DFT results

We ran r2SCAN+rVV10 on SrTiNi2Bi2 (space group R3m) (remark: doubtful: it includes the strain energy of another functional's geometry) and found that its ΔHf is -0.4 eV atom⁻¹. When cubic Be3Mn3S2O12 (space group Ia-3d) is calculated with r2SCAN+U, the ΔHf is -1.9 eV atom⁻¹. We ran AM05 on trigonal magnesium germanium nitride (space group P3m1) and found that its ΔHf is -0.5 eV atom⁻¹. When monoclinic Ti2O3F2·4H2O (space group C2/m) is calculated with r2SCAN+rVV10, the ΔHf is -1.9 eV atom⁻¹. We ran r2SCAN+rVV10 on Li3NbO4 (space group P21/m) and found that its ΔHf is -2.6 eV atom⁻¹. When tetragonal ordered Ta0.5Nb0.5C (space group P4/mmm) is calculated with BLYP (remark: doubtful: it includes the strain energy of another functional's geometry), the ΔHf is -0.6 eV atom⁻¹. When Gd2MgAu2 (space group P4/mbm) is calculated with r2SCAN, the ΔHf is -0.8 eV atom⁻¹. When rhombohedral barium indium tantalate (space group R-3m) is calculated with r2SCAN, the ΔHf is -2.9 eV atom⁻¹. When trigonal Th2SiH3 (space group P-3m1) is calculated with r2SCAN, the ΔHf is -0.6 eV atom⁻¹. When chromium germanium carbide MAX phase is calculated with r2SCAN, the ΔHf is 0.0 eV atom⁻¹. When cubic sodium antimonate (space group Im-3) is calculated with r2SCAN, the ΔHf is -1.7 eV atom⁻¹. We ran r2SCAN on K2AgAuO4 (space group Amm2) and found that its ΔHf is -0.8 eV atom⁻¹. When orthorhombic CsBaLuTe3 (space group Cmcm) is calculated with PBE, the ΔHf is -1.4 eV atom⁻¹. We ran r2SCAN on cubic V4Ru3Ge (space group Im-3m) and found that its ΔHf is -0.2 eV atom⁻¹. When tetragonal LiIrGe4 (space group I4/mcm) is calculated with r2SCAN, the ΔHf is -0.2 eV atom⁻¹. We ran PBEsol on Ti2HfC2N (space group I4mm) and found that its ΔHf is -1.2 eV atom⁻¹. We ran r2SCAN on orthorhombic CaLu4Au5 (space group Cmcm) and found that its ΔHf is -0.9 eV atom⁻¹. We ran PBE on LaPt (space group Fm-3m) and found that its ΔHf is -1.1 eV atom⁻¹. In the lab, LaPt (Cmcm) shows a formation enthalpy of -199 kJ/mol (298 K, high temperature calorimetry). We ran r2SCAN on orthorhombic TiGeSb (space group Pnma) and found that its ΔHf is -0.4 eV atom⁻¹. When monoclinic Ti3SiO8 (space group C2) is calculated with SevenNet-l3i5 (machine-learned potential), the ΔHf is -3.0 eV atom⁻¹. We ran HSE06 on TlReO4 (space group I41/a) (no spin) and found that its ΔHf is -1.5 eV atom⁻¹. We ran r2SCAN on ScO(OH) (space group Cmc21) and found that its ΔHf is -2.8 eV atom⁻¹. As measured, ScO(OH) (orthorhombic) has a formation enthalpy of -1093.3 kJ/mol (298 K). When tetragonal Pd4AuIn6 (space group P4/mmm) is calculated with PBE, the ΔHf is -0.4 eV atom⁻¹. We ran HSE06+D3 on orthorhombic SiAsH (space group Pnma) and found that its ΔHf is 0.0 eV atom⁻¹.